Simulation summary

Q: What does PET-OMAD-S (machine-learned potential) give for In3Al2N2P3 (R3m)?
A: The volume of the conventional unit cell (hexagonal axes) is 574.0 Å³ and the number of atoms in the cell is 30.

Task: estimate the r²SCAN result for NaSrAlH₆ (P3m1).
Answer: volume of the conventional unit cell 96.21 Å³ and number of atoms in the cell 9

Task: estimate the r²SCAN result for BaPdSn₂ (R-3m).
Answer: volume of the conventional unit cell (hexagonal axes, 12 atoms) 345.1 Å³ and volume per atom 28.76 Å³

Q: What does r²SCAN give for NiGaCm₃S₇ (P6₃)?
A: The volume of the conventional unit cell (24 atoms) is 508.8 Å³.

Task: estimate the r2SCAN+U result for Hg₂VF₈ (C2/m).
Answer: volume of the conventional unit cell (22 atoms) 299.4 Å³

Task: estimate the PBEsol result for Pb₃SnSe₄ (C2/m).
Answer: volume of the conventional unit cell 445.1 Å³ and number of atoms in the cell 16

Task: estimate the r2SCAN+D3(BJ) result for Cs2Li2Cd2Se3S (C2).
Answer: volume of the conventional unit cell (20 atoms) 545.6 Å³

Q: What does PET-MAD-S 1.6 (machine-learned potential) give for ordered Mg₀.₂Cd₀.₄Zn₀.₄S (Cm)?
A: The volume of the conventional unit cell (20 atoms) is 446.5 Å³.

Q: What does r²SCAN give for Y₃Mn₄Ge₄ (Immm)?
A: The volume of the conventional unit cell (Z = 2) is 416.7 Å³.

Q: What does r²SCAN give for Pt2Sc2O7 (Fd-3m)?
A: The volume of the conventional unit cell is 958.3 Å³ and the number of formula units Z is 8.

Q: What does r²SCAN give for PtCu₄Zn₃ (Pmma)?
A: The volume of the conventional unit cell is 203.8 Å³, the number of atoms in the cell is 16 and the volume per atom is 12.74 Å³.

Task: estimate the r2SCAN+rVV10 result for C₂₂H₂₉BO₄ (P1).
Answer: volume of the conventional unit cell 488.9 Å³ and number of atoms in the cell 56

Q: What does PET-OMat-S (machine-learned potential) give for TaNbN2 (Pmm2)?
A: The volume of the conventional unit cell is 44.13 Å³, the number of formula units Z is 1 and the volume per atom is 11.03 Å³.

Task: estimate the r²SCAN result for Th₂Si(P₂O₇)₃ (P-3c1).
Answer: volume of the conventional unit cell (60 atoms) 918.6 Å³

Task: estimate the PET-OMat-S (machine-learned potential) result for Ag₃Cu₃Al₂ (Pmm2).
Answer: volume of the conventional unit cell 118.8 Å³, number of atoms in the cell 8 and volume per atom 14.85 Å³

Q: What does HSE06 give for Ca₂Hg₂Zn₃S₇ (Cm)?
A: The volume of the conventional unit cell (Z = 2) is 684.7 Å³.

Q: What does HISS give for W₂CuPd₃ (Pmm2)?
A: The volume of the conventional unit cell (Z = 1) is 85.43 Å³.

Q: What does PET-OMAD-S (machine-learned potential) give for ScRhCu₂ (I4/mmm)?
A: The volume of the conventional unit cell (Z = 2) is 109.7 Å³.

Q: What does GFN1-xTB (tight binding) give for Pb₅HgSe₃Te₃ (P3m1)?
A: The volume of the conventional unit cell is 329.4 Å³ and the number of formula units Z is 1.

Task: estimate the LAK result for ilmenite NaSbO₃ (R-3).
Answer: volume of the conventional unit cell (hexagonal axes) 387.0 Å³ and number of atoms in the cell 30

Q: What does r²SCAN give for BaAu4As3 (P4/mmm)?
A: The volume of the conventional unit cell is 177.2 Å³, the number of atoms in the cell is 8 and the volume per atom is 22.15 Å³.

Task: estimate the MEAM (force field) result for face-centered cubic Li.
Answer: volume of the conventional unit cell 85.02 Å³, number of atoms in the cell 4 and volume per atom 21.25 Å³

Task: estimate the PET-OMAD-S (machine-learned potential) result for Ba (Im-3m).
Answer: volume of the conventional unit cell (2 atoms) 116.6 Å³

Task: estimate the LDA result for InAl₂Sb₃ (I-4m2).
Answer: volume of the conventional unit cell (12 atoms) 359.8 Å³